Calculated properties

| Formula | Symmetry | Functional | Remark | Result |
|---|---|---|---|---|
| intermetallic W3Pt2Ni | P4/mmm, No. 123 | DFT (LDA) | - | cell volume V (Z = 1) 84.27 Å³ |
| barium silver telluride BaAg2Te2 | Pnma, No. 62 | HSE06+D3 | - | cell volume V 566.0 Å³; number of atoms in the cell 20 |
| gallium aluminum nitride GaAlN2 | P3m1, No. 156 | DFT (LDA) | - | cell volume V (4 atoms) 42.83 Å³ |
| HfGa2-type TiAl2 | - | DFT (r2SCAN) | - | cell volume V 376.8 Å³; number of formula units Z 8 |
| MnRu3 | P4/mmm | DFT (r2SCAN) | doubtful | cell volume V 51.30 Å³; number of atoms in the cell 4 |
| ScBSO2 | Cc | DFT (r2SCAN) | - | cell volume V 249.0 Å³; number of formula units Z 4; volume per atom 12.45 Å³ |
| calcium cadmium bismuth oxide CaCdBi4O12 | Pm, No. 6 | DFT-PBEsol | - | cell volume V 257.8 Å³; number of formula units Z 1; volume per atom 14.32 Å³ |
| Nb2Zr3N5 | R-3m | DFT-PBE | - | cell volume V (hexagonal axes) 347.0 Å³; number of atoms in the cell 30 |